Simulation summary

HSE06 predicts that CdGaON [Pca21] has a theoretical direct gap E_g^dir of 1.67 eV, a theoretical band gap with SOC of 1.66 eV, a D_calc of 6.56 g/cm3 and a decomposition energy ΔE_d (compound minus competing phases) of 114 meV atom⁻¹.

PET-OMat-S (machine-learned potential) predicts that the (11-20) surface of MgZn2O3 [P-3m1] (4.5 Å thick film) has a specific surface energy of 1.71 J/m^2.

r2SCAN+rVV10 gives BaCa2MnSe4 [Cmcm] an effective mass of electrons along the crystallographic a axis of 0.48 mₑ, an electron effective mass along the b axis of 0.79 mₑ and an electron mass parallel to the c-axis of 1.1 mₑ.

r2SCAN gives YIr3Si2 [Imma] a R(450 nm) of 50 %, a R(550 nm) of 50 %, a R(633 nm) of 45 % and a R(650 nm) of 44 %.